Calculated properties

Task: estimate the r2SCAN+U result for ZnAlVO₄ (space group Imma).
Answer: mean Zn on-site force constant 170 N/m, mean Al on-site force constant 295 N/m, mean V on-site force constant 361 N/m and mean O on-site force constant 243 N/m

Q: What does DFT-r2SCAN give for La₄FeSn (space group Immm)?
A: The per-atom electron population of the occupied Sn(5s) states is 1.4, the mean energy of the filled tin 5s states measured from the Fermi level is -7.13 eV, the per-atom electron population of the occupied Sn(5p) states is 2.9 and the mean energy of the filled tin 5p states measured from the Fermi level is -1.88 eV.

Task: estimate the r2SCAN+D3(BJ) result for HfSn₂S₂Se₄ (space group Cm) (+1.6% [010] uniaxial strain).
Answer: calculated bandgap 0.65 eV

Task: estimate the DFT-r2SCAN result for Ti (space group R3̄m).
Answer: shear modulus G 49.5 GPa, Young's modulus (Y) 130 GPa, ν 0.31, mass density 4.58 g/cm³, B 116 GPa and universal elastic anisotropy index 0.24
When Ti (P63/mmc) is measured, the density is 4.5 g/cm³ (298 K) and the bulk modulus is 110 GPa (commercial purity). When Ti (alpha, hcp, P63/mmc) is measured, the Poisson's ratio is 0.33 (commercially pure). When Ti (hcp, P63/mmc) is measured, the Young's modulus is 120 GPa. When Ti (α, P63/mmc) is measured, the shear modulus is 45.6 GPa.